Computed values

At the Boltzmann equation in PET-MAD, on a structure that the potential relaxed and DFT didn't level, CsLiZnO$_{2}$ [Cccm, no. 66] (temperature: 300) shows a coherence (tunnelling) conductivity normalised to total κ$_{L}$ at 300 K (BTE, MLIP force constants) of 8 %, a MLIP-BTE ratio of four-phonon to total scattering for heat-conducting modes at T = 300 K of 26 % and a cutoff MFP giving half of the total lattice thermal conductivity at 300 K by the BTE with a machine-learned force field of 9.1 nm.